silicon boron aluminum oxide glass (Si0.6B0.21Al0.19O1.8) by r²SCAN+rVV10 (remark: a learned potential made the glass; the cells have voids) => harmonic specific heat at 500 K 1.02 J g⁻¹ K⁻¹, harmonic specific heat at 600 K 1.09 J g⁻¹ K⁻¹
Ca3Rh(CN)3 (space group P63/m), holes by HSE06 + SOC => Seebeck coefficient S at T = 900 K and doping concentration 1e+18 cm⁻³ 666 μV/K, Seebeck coefficient S at T = 900 K and doping concentration 1e+19 cm⁻³ 605 μV/K, Seebeck coefficient S at T = 900 K and doping concentration 1e+20 cm⁻³ 408 μV/K, Seebeck coefficient S at T = 900 K and doping concentration 1e+21 cm⁻³ 205 μV/K
NiV2S4 (space group C2/m), neutral point defect v_Ni, Ni-rich by DFT-r2SCAN => energy of formation 0.97 eV
CmIr2P2 (space group P4/nmm) by DFT-HSE06 => calculated band gap 0.00 eV
MgCdTe2 (space group P-4m2) by r²SCAN+rVV10 shifted to the HSE06 gap => calculated energy difference ΔE (absorption onset minus band gap) 0.04 eV, photon energy hν at the 10 per micron onset of direct absorption 3.33 eV, linear absorption coefficient (direct transitions, 589 nm) 0.00 per μm, theoretical maximum power conversion efficiency of a 0.5 μm thick solar cell from direct absorption 13.9 %
Sb2Se2S (space group R-3m), mobile electrons by r²SCAN + SOC (remark: The undoped crystal's own electrons and holes change the coefficient by 10 μV/K or more up to 10¹⁸ per cm³ at 300 K, up to 10¹⁹ at 600 K and up to 10¹⁹ at 900 K, and the second set's often at heavier doping and lower temperature too. Those values, of which some even have their sign reversed, hang on the gap, and on giving electrons and holes the same relaxation time. r2SCAN usually makes a gap too narrow. HSE06 gives these bands a gap of 0.18 eV) => maximum PF/τ at 300 K 2.4 ×10¹⁰ W/(m K² s)
Ti4ZnGa5 (space group P4/m), spin-orbit: if heavy by anisotropic Eliashberg theory in r²SCAN => anisotropic Eliashberg Tc (r2SCAN, with any spin-orbit correction) 0.0 K
La2YLuO6 (space group P21/c), neutral point defect La_Y, 40 atoms/cell by DD-RSH-CAM => calculated largest gap near EF 7.525 eV, calculated HOMO-LUMO gap 7.525 eV
CsRb4I5 (space group R-3m) by r²SCAN + SOC => VB spin splitting 0.00 meV, spin-splitting parameter α of the valence band 0.00 eV Å, SOC-induced conduction-band spin splitting 0.00 meV, spin-splitting strength α in the conduction band 0.00 eV Å
Ga2AlCrO6 (space group R3) by r²SCAN+U and HSE06 => max. longitudinal piezo coefficient e 0.62 C/m², highest longitudinal piezoelectric charge constant d 2.6 pC/N, max. shear d coefficient 5.0 pC/N, magnitude of the piezoelectric charge constant under hydrostatic pressure 0.6 pC/N, maximum longitudinal piezoelectric voltage coefficient 25.4 mV m/N, maximum k_t² 0.9 %
CaInGa (space group P-6m2) by DFT-r2SCAN => Ga NQCC (absolute value) 11.4 MHz, highest NQR transition frequency for Ga 5.71 MHz
alpha-V2O5 (space group Pmmn) by DFT-HSE06 (remark: relaxed again to a c axis 14% longer than its try's) => bulk modulus calculated with the HSE06 hybrid functional 42 GPa, HSE06 shear modulus G 24 GPa, HSE06 Young's modulus 61 GPa; vs observed: bulk modulus 50 GPa
Mg4La5Ag (space group P4/mmm), neutral point defect Ag_i, 40 atoms/cell by vdW-DF2 => density of states within about 0.4 eV of the Fermi energy 1.053 states/eV per atom
Na2SiGeH6 (space group Pm) by PBEsol+D3 => harmonic mean of the directional hole effective masses 0.756 m_e
WV2N (space group C2/m) by PET-OMat-S (machine-learned potential) => frequency of the lowest Γ-point optical mode (negative values denote imaginary frequencies) 169.4 cm-1
Mg2GeO4 (space group I4/mmm) by DD-RSH-CAM => calculated minimum vertical band gap 6.554 eV, median optical transition energy 14.31 eV; vs observed: Mg2GeO4 (spinel, Fd-3m): optical gap 5.1 eV (film, spectroscopic ellipsometry)